1. orthorhombic Al8Mo11ReN24 (Amm2, orthorhombic), rich: N: r²SCAN surface energy of the lowest termination of the easiest face at the N-rich limit 1.59 J/m², work function of the lowest termination of the easiest face at the N-rich limit 4.75 eV